Computed values

B1 magnesium sulfide was studied in DFT-PBEsol, where its unit cell volume (8 atoms) equals 139.4 Å³. orthorhombic ordered In₀.₅Al₀.₅Sb₀.₅As₀.₅ (#25) was studied in PET-OMat-S (machine-learned potential), where its unit cell volume equals 355.7 Å³ and its number of atoms in the cell equals 12.